Within r²SCAN, trigonal AmLi₃Sb₂ (P3̄m1, #164) is found to have a Cv (T = 50 K) of 49.8 J/(mol K), a Cv (T = 100 K) of 88.2 J/(mol K), a Cv (T = 200 K) of 124.2 J/(mol K), a Cv (T = 298 K) of 136.8 J/(mol K), a Cv (T = 600 K) of 146.4 J/(mol K) and a Cv (T = 1000 K) of 148.2 J/(mol K).

tetragonal Sn₂HgMgP₄ (I4̄, #82) was studied in r²SCAN+rVV10, where its Cv (T = 50 K) equals 56.8 J/(mol K), its Cv (T = 100 K) equals 103.2 J/(mol K), its Cv (T = 200 K) equals 159.2 J/(mol K), its Cv (T = 298 K) equals 178.4 J/(mol K), its Cv (T = 600 K) equals 193.6 J/(mol K) and its Cv (T = 1000 K) equals 197.6 J/(mol K).

MgMn2V2O8 (Amm2) was studied in r²SCAN+U, where its Cv (T = 50 K) equals 38 J/(mol K), its Cv (T = 100 K) equals 105 J/(mol K), its Cv (T = 200 K) equals 196 J/(mol K), its Cv (T = 298 K) equals 242 J/(mol K), its Cv (T = 600 K) equals 296 J/(mol K) and its Cv (T = 1000 K) equals 313 J/(mol K).

hexagonal Dy₃WO₉B (P6₃, #173) was studied in r²SCAN, where its Cv (T = 50 K) equals 46 J/(mol K), its Cv (T = 100 K) equals 112 J/(mol K), its Cv (T = 200 K) equals 200 J/(mol K), its Cv (T = 298 K) equals 252 J/(mol K), its Cv (T = 600 K) equals 314 J/(mol K) and its Cv (T = 1000 K) equals 335 J/(mol K).

Mo2SeS3 (P-6m2) was studied in r²SCAN+rVV10, where its Cv (T = 50 K) equals 17.4 J/(mol K), its Cv (T = 100 K) equals 55.8 J/(mol K), its Cv (T = 200 K) equals 108.0 J/(mol K), its Cv (T = 298 K) equals 127.8 J/(mol K), its Cv (T = 600 K) equals 144.0 J/(mol K) and its Cv (T = 1000 K) equals 147.6 J/(mol K).

Within r²SCAN, monoclinic SnAu₃P₇ (P2₁/m, #11) is found to have a Cv (T = 50 K) of 75 J/(mol K), a Cv (T = 100 K) of 138 J/(mol K), a Cv (T = 200 K) of 210 J/(mol K), a Cv (T = 298 K) of 240 J/(mol K), a Cv (T = 600 K) of 265 J/(mol K) and a Cv (T = 1000 K) of 271 J/(mol K).

Within r²SCAN, Ruddlesden–Popper Ru₂Sr₃O₇ (Ccce, #68) is found to have a Cv (T = 50 K) of 48 J/(mol K), a Cv (T = 100 K) of 120 J/(mol K), a Cv (T = 200 K) of 208 J/(mol K), a Cv (T = 298 K) of 247 J/(mol K), a Cv (T = 600 K) of 284 J/(mol K) and a Cv (T = 1000 K) of 294 J/(mol K).

orthorhombic InCl₂ (Pnna, #52) was studied in r²SCAN+rVV10, where its Cv (T = 50 K) equals 40.8 J/(mol K), its Cv (T = 100 K) equals 56.1 J/(mol K), its Cv (T = 200 K) equals 67.5 J/(mol K), its Cv (T = 298 K) equals 71.1 J/(mol K), its Cv (T = 600 K) equals 73.8 J/(mol K) and its Cv (T = 1000 K) equals 74.4 J/(mol K).